rhombohedral GeSi₇ (R3̄m) (under biaxial strain of +0.8% in the (0001) plane) was studied in r²SCAN, where its calculated band gap equals 0.00 eV.
Within HSE12s+SOC, cubic Ti₆PtAg (Pm3̄) is found to have a calculated band gap of 0.00 eV.
hexagonal Ta₄VS₈ (P6₃/mmc) was studied in r²SCAN, where its calculated band gap equals 0.00 eV.
Within evGW0@PBEsol, InGa4PAs4 (R3m) (at 6 GPa) is found to have a calculated band gap of 1.37 eV.
orthorhombic scandium(III) sulfide (Pnma) was studied in HSE, where its calculated band gap equals 2.36 eV. When Sc2S3 (Fddd) is measured, the band gap is 2.8 eV.
Within rVV10, rhombohedral carbon dioxide (R3̄m) (at 3 GPa) is found to have a calculated band gap of 6.50 eV.
monoclinic CeAs₅ (P2₁/m) was studied in GGA-PBEsol, where its calculated band gap equals 0.00 eV.
hexagonal PtZn₂Si (P6₃/mmc) was studied in mTASK, where its calculated band gap equals 0.00 eV.